Simulation summary

alpha-zirconium tetrafluoride by r²SCAN -> high-frequency edge of the phonon DOS 644 cm^-1, highest LO phonon frequency at Γ 644 cm^-1, phonon band centre 305 cm^-1, Debye temperature θD from the average phonon frequency 586 K, maximum phonon gap width Δω_max 45 cm^-1, zero-point vibrational energy 56.8 meV atom⁻¹
Ti5Ir6Zn (C2/m, monoclinic), neutral zinc-on-titanium antisite defect (Zn_Ti) (site 3 of 3), 24-atom cell by rev-vdW-DF2 -> near-Fermi-level density of states (DOS, window half-width ≈ 0.4 eV) 0.552 states/eV per atom
Si0.627Ge0.373 (Fd-3m), random alloy by HSE -> calculated fundamental gap including spin–orbit effects 1.03 eV, calculated band gap bowing parameter 0.16 eV
MnZn2 (I4/mmm) by r2SCAN + SOC -> magneto-crystalline anisotropy energy density K_MCA -0.87 MJ/m³, MCA energy -0.23 meV per magnetic atom, magnetization due to electron spin 1.03 T